Calculated properties

hexagonal MgCrN2 [P63/mmc] by r2SCAN → unit cell volume 68.52 Å³, number of formula units Z 2
monoclinic Mg2GaGe [C2] by PBEsol → cell volume V (8 atoms) 156.9 Å³
tetragonal BaPt5Si [P4/mmm] by PBEsol → volume of the conventional unit cell (Z = 1) 122.1 Å³, volume per atom 17.45 Å³
monoclinic Na2HgSnSSe3 [Cm] by r2SCAN → unit cell volume 475.9 Å³, number of formula units Z 2
monoclinic InGa2Te3 [C2/m] by r²SCAN+rVV10 → unit cell volume (Z = 4) 778.1 Å³
rock-salt HfN [Fm-3m] by vdW-DF-cx → volume of the conventional unit cell 92.29 Å³, number of atoms in the cell 8
body-centered cubic SF6 by rev-vdW-DF2 → unit cell volume 201.6 Å³, number of formula units Z 2, volume per atom 14.40 Å³
BeSe [R3m] by HSE06+D3 → unit cell volume (hexagonal axes) 491.1 Å³, number of atoms in the cell 30
rhombohedral RbPbBr3 [R-3] by r2SCAN → unit cell volume (hexagonal axes, Z = 6) 1251 Å³
orthorhombic Sc3Sb2Te [Immm] by r2SCAN → volume of the unit cell (12 atoms) 305.6 Å³
Sr2HfPbO6 [P4/m] by MACE-MPA-0+D3(BJ) (machine-learned potential) → unit cell volume (Z = 1) 143.3 Å³
monoclinic YCu2InO4 [C2/m] by PBE+U → volume of the conventional unit cell 241.5 Å³, number of formula units Z 2